TiNbAlC [P-6m2] / PBEsol+DMFT / Sommerfeld parameter γ 3.536 mJ/(mol K²)
Pd₆CuNiZn₄ [I4/mmm] / PBEsol+DMFT / Sommerfeld parameter γ 22.50 mJ/(mol K²)
ZnRhTe [F-43m] / PBEsol+DMFT / Sommerfeld parameter γ 3.333 mJ/(mol K²)
Hf₂ZrNbN₄ [I-4m2] / PBEsol+DMFT / Sommerfeld parameter γ 7.664 mJ/(mol K²)